First-principles data

Compound  Space group  Functional  Result
triclinic C18H12Lu2O14  P-1  r²SCAN+rVV10  elastic constant C44 10.9 GPa; elastic constant C55 15.5 GPa; elastic constant C66 23.2 GPa; elastic constant C14 6.3 GPa; elastic constant C15 -6.6 GPa; elastic constant C16 -14.3 GPa
monoclinic BaCl2·2H2O  P2_1/c  r2SCAN  elastic constant C11 38.8 GPa; elastic constant C12 23.7 GPa; elastic constant C13 26.6 GPa; elastic constant C22 45.8 GPa; elastic constant C23 24.3 GPa; elastic constant C33 56.5 GPa
tetragonal YCo2SiP  I4mm  r2SCAN  elastic constant C11 292 GPa; elastic constant C12 64.8 GPa; elastic constant C13 104 GPa; elastic constant C33 258 GPa; elastic constant C44 119 GPa; elastic constant C66 97.4 GPa
C14H13NO2  P-1  r²SCAN+rVV10  elastic constant C11 12.7 GPa; elastic constant C12 7.7 GPa; elastic constant C13 10.0 GPa; elastic constant C22 20.4 GPa; elastic constant C23 10.6 GPa; elastic constant C33 15.2 GPa
monoclinic Cu3S2F2  P2_1/c  r2SCAN  elastic constant C11 45.1 GPa; elastic constant C12 37.3 GPa; elastic constant C13 49.6 GPa; elastic constant C22 99.1 GPa; elastic constant C23 62.4 GPa; elastic constant C33 197 GPa
Nd2NiMnO6 double perovskite  -  r²SCAN+U  elastic constant C46 -0.4 GPa
monoclinic KPrP4O12  P2_1  r2SCAN  elastic constant C44 28.5 GPa; elastic constant C55 50.6 GPa; elastic constant C66 40.3 GPa; elastic constant C15 -6.9 GPa; elastic constant C25 -10.1 GPa; elastic constant C35 -0.4 GPa
monoclinic KEuW2O8  C2/c  r2SCAN  elastic constant C44 54.5 GPa; elastic constant C55 50.1 GPa; elastic constant C66 42.9 GPa; elastic constant C15 -1.6 GPa; elastic constant C25 10.8 GPa; elastic constant C35 21.2 GPa
tetragonal Sc3Ag2Au  P4/mmm  r2SCAN  elastic constant C11 130 GPa; elastic constant C12 82.1 GPa; elastic constant C13 80.9 GPa; elastic constant C33 127 GPa; elastic constant C44 50.4 GPa; elastic constant C66 50.4 GPa
monoclinic C5H4CaN2O5  P2_1/c  r²SCAN+rVV10  elastic constant C11 47.1 GPa; elastic constant C12 29.4 GPa; elastic constant C13 24.7 GPa; elastic constant C22 81.9 GPa; elastic constant C23 49.4 GPa; elastic constant C33 128 GPa
orthorhombic Nd3TaO7  Cmcm  r2SCAN  elastic constant C11 238 GPa; elastic constant C12 102 GPa; elastic constant C13 102 GPa; elastic constant C22 275 GPa; elastic constant C23 120 GPa; elastic constant C33 310 GPa
tetragonal Sr2Cu4GaSi3  P-4m2  r2SCAN  elastic constant C11 163 GPa; elastic constant C12 23.9 GPa; elastic constant C13 65.7 GPa; elastic constant C33 133 GPa; elastic constant C44 61.1 GPa; elastic constant C66 40.5 GPa
monoclinic Ba2Pd2Al3  C2/m  r2SCAN  elastic constant C46 5.3 GPa
triclinic CoMn2RuN4  P1  r2SCAN  elastic constant C45 0.3 GPa; elastic constant C46 11.3 GPa; elastic constant C56 -0.5 GPa
orthorhombic Rb2TlCl3  Immm  r²SCAN+rVV10  elastic constant C11 31.6 GPa; elastic constant C12 5.8 GPa; elastic constant C13 24.5 GPa; elastic constant C22 50.2 GPa; elastic constant C23 5.7 GPa; elastic constant C33 31.6 GPa
LaP2  Cc  r2SCAN  elastic constant C11 121 GPa; elastic constant C12 46.9 GPa; elastic constant C13 43.9 GPa; elastic constant C22 122 GPa; elastic constant C23 41.3 GPa; elastic constant C33 130 GPa
tetragonal Cs2MgH4  I4/mmm  r2SCAN  elastic constant C11 36.5 GPa; elastic constant C12 12.8 GPa; elastic constant C13 7.0 GPa; elastic constant C33 29.9 GPa; elastic constant C44 7.0 GPa; elastic constant C66 29.5 GPa
Ba2C2I  P-1  r²SCAN+rVV10  elastic constant C45 -2.3 GPa; elastic constant C46 -2.9 GPa; elastic constant C56 11.0 GPa
orthorhombic HoIrGe  Pnma  r2SCAN  elastic constant C11 234 GPa; elastic constant C12 75.1 GPa; elastic constant C13 113 GPa; elastic constant C22 250 GPa; elastic constant C23 135 GPa; elastic constant C33 227 GPa
TiB  Pnma  r2SCAN  elastic constant C11 441 GPa; elastic constant C12 88.6 GPa; elastic constant C13 112 GPa; elastic constant C22 546 GPa; elastic constant C23 58.9 GPa; elastic constant C33 439 GPa
monoclinic BaAgScS3  P2_1/m  r2SCAN  elastic constant C46 1.0 GPa
triclinic Zn2MnTaO6  P1  r²SCAN+U  elastic constant C11 337 GPa; elastic constant C12 158 GPa; elastic constant C13 137 GPa; elastic constant C22 270 GPa; elastic constant C23 111 GPa; elastic constant C33 265 GPa
triclinic InV3O8  P1  r²SCAN+U  elastic constant C24 -2.2 GPa; elastic constant C25 -0.7 GPa; elastic constant C26 -6.5 GPa; elastic constant C34 -6.8 GPa; elastic constant C35 -0.8 GPa; elastic constant C36 -3.5 GPa
monoclinic ZrV3O9  Cc  r²SCAN+U  elastic constant C11 55.2 GPa; elastic constant C12 20.9 GPa; elastic constant C13 10.4 GPa; elastic constant C22 77.7 GPa; elastic constant C23 33.2 GPa; elastic constant C33 65.0 GPa